Computed values

We ran DD-RSH-CAM on Ga on Ge's site in B20 RuGe [P213] and found that its transition level above valence band (0/-1) is 0.00 eV and its transition level below conduction band (0/-1) is 0.35 eV.

We ran DFT-r2SCAN on Sr2MgIn3Sn4 [P-4m2] and found that its energy of formation is -0.34 eV per atom.

We ran DFT-r2SCAN on Ta5WMo4 [P4/mmm] and found that its states at Fermi level with spin-orbit coupling is 0.65 per eV per atom.

We ran MACE-MPA-0 (machine-learned potential) on BaCoSi (barium cobalt silicide) [P4/nmm] (remark: without LO-TO splitting) and found that its top optical phonon is 310 cm⁻¹.

When the (102) surface of LaCu [Pnma] is calculated with DFT-r2SCAN (remark: perhaps lowered by a distortion), the surface energy is 0.95 J/m².

We ran DFT-r2SCAN on intermetallic Ti2Cu2Au [P4/mbm] and found that its interband ε2 (3 eV) is 12 and its interband ε2 (5 eV) is 9.6.

When Al2Si2SO5 [Cm] is calculated with DFT-PBEsol, the calculated band gap is 4.38 eV.

When intermetallic La3ScMg2 [P4/mmm] is calculated with DFT-r2SCAN, the elastic constant (C11) is 48.2 GPa, the elastic constant (C12) is 28.4 GPa, the elastic constant (C13) is 29.6 GPa, the elastic constant (C33) is 40.7 GPa, the elastic constant (C44) is 31.9 GPa and the elastic constant (C66) is 34.0 GPa.

When BiK3As6Se12 [P-3] is calculated with DFT-HSE06, the calculated least direct gap is 2.08 eV, the calculated band gap with spin-orbit coupling is 1.81 eV and the calculated least direct gap with spin-orbit coupling is 1.81 eV.

We ran DFT-r2SCAN on Zr3Ti2Si3 [P63/mcm] (remark: metallic, and in good metals electrons carry most of the heat) and found that its bulk over shear modulus is 1.43, its longitudinal sound speed is 7.06 km/s, its transverse sound speed is 4.25 km/s, its mean sound speed is 4.70 km/s, its Debye temperature is 539 K and its minimum lattice thermal conductivity is 1.3 W/(m K).

When intermetallic Mg3PdPt2 [P4/mmm] is calculated with DFT-r2SCAN, the states at the Fermi level per eV per atom of its element (Pd 4d) is 0.090 and the states at the Fermi level per eV per atom of its element (Pt 5d) is 0.092.

When the (105) surface of BaRh2Ge2 (barium rhodium germanide) [I4/mmm] is calculated with DFT-PBEsol, the work function is 3.06 eV.

We ran r2SCAN + spin-orbit coupling on Tl4Mo5O17 (thallium molybdenum oxide) [P-1] and found that its valence spin splitting is 0.00 meV, its valence spin splitting coefficient α is 0.00 eV Å, its conduction spin splitting is 0.00 meV and its conduction spin splitting coefficient α is 0.00 eV Å.

When PbInPuBr6 (lead indium plutonium bromide) [P-31c] is calculated with r2SCAN+U, the field gradient Vzz (Pb) is 3.07 ×10²¹ V/m², the field gradient's asymmetry (Pb) is 0.12, the field gradient Vzz (In) is 0.39 ×10²¹ V/m², the field gradient's asymmetry (In) is 0.78, the quadrupole coupling size (In) is 7.21 MHz and the highest NQR line (In) is 1.14 MHz.

We ran SCAN0 on MgTe2 (magnesium telluride) [Pnnm] and found that its calculated smallest direct gap is 2.339 eV.

When C16H18Cu3N2O18P4 [P-1] is calculated with r2SCAN+rVV10 shifted to the HSE06 gap, the refractive index at long wavelengths is 1.69, the electronic permittivity is 2.87, the refractive index at 589 nm is 1.72, the birefringence at long wavelengths is 0.251, the birefringence at 589 nm is 0.280 and the Abbe number is 35.

When a Ba-on-Sc antisite in Ba6Sc2Al4O15 (barium scandium aluminum oxide) [P2/c] is calculated with r2SCAN with HSE06 band edges (remark: further charges may be stable), the transition level above valence band (+1/-1) is 0.11 eV and the transition level below conduction band (+1/-1) is 5.26 eV.

When SrGa4O7 (strontium gallium oxide) [C2/c] is calculated with r2SCANh, the net moment is 0.00 μB per atom.

When MgBa2SeO6 [Fm-3m] (on the lattice of Ba2MgTeO6) is calculated with DFT-HSE06, the calculated smallest direct gap is 2.414 eV.

We ran DFT-r2SCAN on C14 Laves phase Tc2Er and found that its bulk modulus is 183 GPa.

When F-43m AlAs(110) on F-43m ZnSe(110) is calculated with r2SCAN+rVV10 with HSE06 band edges (remark: this method missed its lab check), the conduction offset (film less substrate) is 0.20 eV.

We ran r2SCAN+rVV10 with HSE06 band edges on a Ti-on-Nb substitution in Cu6NbVTe8 (copper niobium vanadium telluride) [P-42m] (in the growth that favours it most) and found that its formation energy with Fermi level at valence band top (charge 0) is 0.34 eV and its formation energy with Fermi level at valence band top (charge -1) is 0.41 eV.

We ran DFT-r2SCAN on SrNpTiO6 (strontium neptunium titanium oxide) [P-31c] and found that its volume is 14.8 Å³ per atom.

When LuRb3Sb2O6 [P-3m1] is calculated with DFT-r2SCAN, the electron density of states mass is 1.3 m_e, the effective density of conduction states at 300 K is 3.6e+19 per cm³, the distance to the next conduction band is 0.94 eV, the hole mass is 1.1 m_e, the hole density of states mass is 1.0 m_e and the effective density of valence states at 300 K is 2.7e+19 per cm³.